[GGA-PBEsol] Zn₃As₂ (space group Pn-3m, #224): cell volume (10 atoms) = 199.5 Å³
[EAM (force field)] Pt₂Al₃ (space group P-3m1, #164): cell volume V = 82.02 Å³, number of formula units Z = 1